1. monoclinic RbAuBrCl<sub>2</sub> in C2/m: r²SCAN+rVV10 mean Bader basin volume (Rb) 28.7 Å³, mean Bader basin volume (Au) 21.8 Å³, mean Bader basin volume (Br) 36.9 Å³, mean Bader basin volume (Cl) 29.5 Å³
2. CuAu-ordered GaAlN<sub>2</sub> in P-4m2, 300 K: r²SCAN cubic forces at classical thermal displacements percent of harmonic 13, four phonon percent of heat carrying phonons scattering 2, tunnelling percent of conductivity 0.00
3. tetragonal Ba<sub>2</sub>NiPd<sub>3</sub>Sn<sub>4</sub> in P-4m2: r²SCAN interband ε2 (3 eV) 5.8, interband ε2 (5 eV) 6.8
4. tetragonal Ba<sub>7</sub>Sr(O<sub>2</sub>)<sub>8</sub> in I-42m: PBE0 theoretical band gap 4.6 eV
5. orthorhombic PbLa<sub>3</sub>VO<sub>8</sub> in Cmcm, 600 K: r²SCAN lattice thermal conductivity (a) 1.8 W/(m K), lattice thermal conductivity (b) 0.87 W/(m K), lattice thermal conductivity (c) 1.6 W/(m K)
6. Sr3CaSb2 in Ibam: r²SCAN+rVV10 net moment 0.3 μB per atom
7. HfZrO<sub>4</sub> in I4<sub>1</sub>/a: PBEsol lowest optical phonon at the zone centre (negative if imaginary) 85.58 cm⁻¹, mean electronic relative permittivity 5.365, long-wavelength refractive index (mean over directions) 2.316, birefringence (extraordinary less ordinary index) -0.115
8. MgS in F-43m: WC (remark: doubtful: it includes the strain energy of another functional's geometry) energy relative to the P42/mnm structure -34.41 meV/atom